{"compound": "PbBiVO5", "space_group": "P-1", "method": "hybrid DFT (HSE06)", "total magnetic moment per atom [μB/atom]": 0.0}
{"compound": "BaCrO6SrTa", "space_group": "F-43m, #216", "system": "at 8 GPa", "method": "hybrid DFT (HSE06)", "remark": "not the ground state", "total magnetic moment per atom [μB/atom]": 0.3}
{"compound": "Cs2TlErBr6", "space_group": "P21/c", "method": "r2SCAN+rVV10", "remark": "4f moments left out", "total magnetic moment per atom [μB/atom]": 0.0}
{"compound": "AuNi3", "space_group": "P63/mmc, #194", "system": "in the Ni3In lattice", "method": "hybrid DFT (HSE06)", "total magnetic moment per atom [μB/atom]": 0.7, "lab value": "unstrained Ni0.75Au0.25 (alloy, Fm-3m): saturation moment per atom 0.32 μB (quenched solid solution, from saturation magnetisation extrapolated to 0 K)"}
{"compound": "CoLaSb2", "space_group": "P4/nmm, #129", "method": "DFT (r2SCAN)", "total magnetic moment per atom [μB/atom]": 0.0}
{"compound": "F6MnZr", "space_group": "R-3, #148", "method": "r2SCAN+U", "total magnetic moment per atom [μB/atom]": 0.0}
{"compound": "BaHfK3Nb6O21Rb3", "space_group": "R3, #146", "method": "DFT (r2SCAN)", "total magnetic moment per atom [μB/atom]": 0.0}
{"compound": "Al3Hf2Mn4", "space_group": "P-3m1, #164", "system": "collinear AFM, moments changing sign from one (11-20) plane to the next", "method": "PBEsol+SOC", "total magnetic moment per atom [μB/atom]": 0.0}
{"compound": "Nb2O12Y5", "space_group": "C2/m, #12", "method": "DFT (r2SCAN)", "total magnetic moment per atom [μB/atom]": 0.0}
{"compound": "Ca3LaCr2Ti2O12", "space_group": "P1", "method": "r2SCAN+U", "total magnetic moment per atom [μB/atom]": 0.0}
{"compound": "Hf2CoSb", "space_group": "P21/m", "method": "DFT (r2SCAN)", "total magnetic moment per atom [μB/atom]": 0.0}
{"compound": "Na3C6S", "space_group": "Immm", "method": "DFT-PBEsol", "total magnetic moment per atom [μB/atom]": 0.0}
{"compound": "Br3Cs", "space_group": "Pnma, #62", "method": "DFT (r2SCAN)", "total magnetic moment per atom [μB/atom]": 0.0}
{"compound": "V2CoPt3", "space_group": "Cmmm", "method": "DFT (r2SCAN)", "total magnetic moment per atom [μB/atom]": 0.0}
{"compound": "Sc4HfAu5", "space_group": "P4/mmm", "method": "DFT (r2SCAN)", "total magnetic moment per atom [μB/atom]": 0.1}
{"compound": "CuDyOSe", "space_group": "P4/nmm, #129", "system": "-1.5% (100) biaxial strain", "method": "DFT-PBEsol", "total magnetic moment per atom [μB/atom]": 1.2}